LaAgSe2 (P21/c)
functional: r2SCAN
unit cell volume (Z = 4): 407.2 Å³
volume per atom: 25.45 Å³

Mg2AuRh (P4/mmm, no. 123)
functional: LDA
unit cell volume (Z = 1): 60.96 Å³
volume per atom: 15.24 Å³

Ba3SrTa2O9 (P-3m1, no. 164)
functional: r2SCAN
unit cell volume: 233.1 Å³
number of atoms in the cell: 15

Cd4SSe3 (Cm)
functional: MACE-MPA-0 (machine-learned potential)
unit cell volume: 467.8 Å³
number of atoms in the cell: 16

W2GeP (P4mm, no. 99)
functional: LDA
cell volume V (Z = 1): 56.82 Å³
volume per atom: 14.20 Å³

Cd4HgSeTe4 (I4mm)
functional: PBEsol
volume of the unit cell: 523.2 Å³
number of formula units Z: 2
volume per atom: 26.16 Å³

chalcopyrite AgAlSe2 (I-42d, no. 122)
functional: r2SCAN+rVV10
cell volume: 388.3 Å³
number of formula units Z: 4

CsPaH2Br8 (P-1, no. 2)
functional: r2SCAN+rVV10
cell volume: 375.2 Å³
number of atoms in the cell: 12
volume per atom: 31.27 Å³

In2AlGaSe4 (Cm)
functional: PET-OMat-S (machine-learned potential)
unit cell volume: 463.7 Å³
number of formula units Z: 2

RbNaHgF6 (P312)
functional: SevenNet-0 (machine-learned potential)
unit cell volume (Z = 1): 187.8 Å³
volume per atom: 20.86 Å³

Y2CuGe (Amm2, no. 38)
functional: r2SCAN
unit cell volume: 180.6 Å³
number of formula units Z: 2

Ta3Nb3Pt2 (R32, no. 155)
functional: r2SCAN
unit-cell volume (hexagonal axes): 414.0 Å³
number of atoms in the cell: 24

SnGe7Pb4 (P3m1, no. 156)
functional: PET-MAD-S 1.6 (machine-learned potential)
unit cell volume: 361.7 Å³
number of formula units Z: 1
volume per atom: 30.14 Å³

Nb3TiC2Ge2 (P3m1)
functional: PET-MAD-S 1.6 (machine-learned potential)
volume of the unit cell (8 atoms): 112.0 Å³

Rb2Ti6O13 (C2/m)
functional: r2SCAN
cell volume: 546.4 Å³
number of formula units Z: 2
volume per atom: 13.01 Å³

antifluorite Na2Se (Fm-3m)
functional: PBEsol
unit cell volume (12 atoms): 311.8 Å³

BeB2 (P6/mmm)
functional: r2SCAN+rVV10
volume of the unit cell (3 atoms): 21.36 Å³

fcc Ni
functional: PET-OMat-S (machine-learned potential)
conventional cell volume: 43.06 Å³
number of atoms in the cell: 4
volume per atom: 10.77 Å³

La2AgCuAs4 (P-4m2, no. 115)
functional: PBEsol
cell volume: 171.5 Å³
number of atoms in the cell: 8

ScSn2Bi3 (P3m1, no. 156)
functional: r2SCAN+rVV10
cell volume V: 2521 Å³
number of atoms in the cell: 78
volume per atom: 32.32 Å³

Hf3O4 (C2/c, no. 15)
functional: r2SCAN
conventional cell volume: 1851 Å³
number of formula units Z: 20

CoPtSi2 (Pmc21)
functional: rVV10
unit cell volume: 110.5 Å³
number of atoms in the cell: 8

CdAlBiS (R3m, no. 160)
functional: MS-PBEl
volume of the unit cell (hexagonal axes): 351.1 Å³
number of formula units Z: 3

V10NbW (P2/m)
functional: PET-MAD-S 1.6 (machine-learned potential)
unit cell volume (12 atoms): 170.3 Å³